Simulation summary

1. InTi2N MAX phase: r2SCAN meta-GGA volume of the conventional unit cell (8 atoms) 114.5 Å³
2. MoTa (Cmmm, #65): PET-OMAD-S (machine-learned potential) volume of the conventional unit cell 65.44 Å³, number of formula units Z 2
3. Mg4Ca3BaP4H4 (I4mm, #107): DFT (PBEsol) volume of the conventional unit cell 575.9 Å³, number of formula units Z 2, volume per atom 18.00 Å³
4. BeLi2SiTe4 (P1, #1): r2SCAN meta-GGA volume of the conventional unit cell (Z = 2) 471.8 Å³